First-principles data

r²SCAN with HSE06 band edges run on Cu2Al2TeSe3 (No. 5), point defect Mg_Cu, at the defect's most favorable μ limit finished: ΔEf(q = +1) with the Fermi energy at the VBM = -0.21 eV, ΔEf(q = -1) with the Fermi energy at the VBM = 3.67 eV
r²SCAN with HSE06 band edges run on chalcopyrite AgAlS2 (No. 122), point defect Ag_i, at the defect's most favorable μ limit finished: ΔEf(q = +1) with the Fermi energy at the VBM = -0.10 eV, ΔEf(q = -1) with the Fermi energy at the VBM = 5.79 eV
r²SCAN with HSE06 band edges run on P4ON6 (No. 58), point defect C_O, chemical potential limit: equilibrium with host decomposition phases finished: ΔEf(q = 0) with the Fermi energy at the VBM = 3.69 eV, ΔEf(q = -1) with the Fermi energy at the VBM = 6.48 eV, ΔEf(q = -2) with the Fermi energy at the VBM = 10.50 eV
r²SCAN with HSE06 band edges run on Mg3V2O8 (No. 166), point defect Cl_O, 18h site at (0.15, 0.85, 0.58), under the most favorable growth conditions for the defect finished: ΔEf(q = +1) with the Fermi energy at the VBM = -1.20 eV, ΔEf(q = 0) with the Fermi energy at the VBM = 1.67 eV, ΔEf(q = -1) with the Fermi energy at the VBM = 6.73 eV
r²SCAN+rVV10 with HSE06 band edges run on Al4SnSe7 (Pc), Se on Al's site, site 2a at 0 0.06 0, in the growth that favours it most finished: ΔEf(q = +3) with the Fermi energy at the VBM = 1.26 eV, ΔEf(q = +2) with the Fermi energy at the VBM = 1.35 eV, ΔEf(q = +1) with the Fermi energy at the VBM = 1.51 eV, ΔEf(q = 0) with the Fermi energy at the VBM = 2.14 eV, ΔEf(q = -1) with the Fermi energy at the VBM = 3.58 eV, ΔEf(q = -2) with the Fermi energy at the VBM = 5.82 eV
r²SCAN+rVV10 with HSE06 band edges run on Ba3Sn2P4 (No. 14), point defect C_P, lattice site 4e (0.47, 0.07, 0.28), growth environment where the defect forms most readily finished: ΔEf(q = -1) with the Fermi energy at the VBM = 3.60 eV
r²SCAN with HSE06 band edges run on Tb3WO6(BO3) (No. 173), point defect V_Tb, at the defect's most favorable μ limit (remark: further charges may be stable) finished: ΔEf(q = +2) with the Fermi energy at the VBM = 2.98 eV, ΔEf(q = +1) with the Fermi energy at the VBM = 4.41 eV, ΔEf(q = 0) with the Fermi energy at the VBM = 5.94 eV, ΔEf(q = -1) with the Fermi energy at the VBM = 7.43 eV, ΔEf(q = -2) with the Fermi energy at the VBM = 9.02 eV, ΔEf(q = -3) with the Fermi energy at the VBM = 11.11 eV
r²SCAN+rVV10 with HSE06 band edges run on Ca4Bi2O (No. 139), point defect Ca_i, at the defect's most favorable μ limit (remark: further charges may be stable) finished: ΔEf(q = 0) with the Fermi energy at the VBM = 2.89 eV